Simulation summary

With r²SCAN+U, we obtain for Fe2GeO5 (P-1) an effective density of valence states at 300 K of 1.2e+20 per cm³, a distance to the next valence band of its spin of 0.00 eV and a distance to the valence top of the other spin of 0.16 eV.